DFT results

formula	symmetry	functional	result
trigonal MnSnWO6	P-31c, #163	r2SCAN+U	hull distance 155 meV atom⁻¹; ρ_calc 6.91 g cm⁻³
trigonal InGeS3	P-31m, #162	r2SCAN+rVV10	hull distance 6 meV atom⁻¹; cohesive energy 3.76 eV/atom; ρ_calc 4.19 g cm⁻³
triclinic MnRhVSe4	P1, #1	DFT-r2SCAN	hull distance 42 meV atom⁻¹; cohesive energy 4.12 eV/atom; ρ_calc 6.26 g cm⁻³
orthorhombic Rb2PtS2	Cmc2_1, #36	r2SCAN+rVV10	hull distance 31 meV atom⁻¹; cohesive energy 3.86 eV/atom; ρ_calc 5.36 g cm⁻³; formation enthalpy with spin-orbit coupling -1.064 eV/atom
rhombohedral Bi2TeS2	R3m, #160	r2SCAN+rVV10	hull distance 21 meV atom⁻¹; cohesive energy 3.13 eV/atom; ρ_calc 7.03 g cm⁻³; formation enthalpy with spin-orbit coupling -0.270 eV/atom
orthorhombic NaY(CN2)2	Pbcn, #60	DFT-r2SCAN	hull distance 0.0 meV atom⁻¹; cohesive energy 5.82 eV/atom; ρ_calc 2.79 g cm⁻³
RbPu(AsO4)2	C2/m	r2SCAN+U	hull distance 62 meV atom⁻¹; ρ_calc 4.63 g cm⁻³
monoclinic MgMn4O8	Pc, #7	r2SCAN+U	hull distance 61 meV atom⁻¹; ρ_calc 4.31 g cm⁻³